Simulation summary

* Fr5AuH4 in Immm: r2SCAN+SOC r2SCAN band gap with spin-orbit coupling 1.73 eV
* Rb2CeBr2Cl4 in I4/mmm: r2SCAN+SOC r2SCAN band gap with spin-orbit coupling 1.49 eV
* C4H7NO4 in C2/c: r2SCAN+SOC r2SCAN band gap with spin-orbit coupling 5.13 eV
* SrHfF6 in Cmme: r2SCAN+SOC r2SCAN band gap with spin-orbit coupling 8.00 eV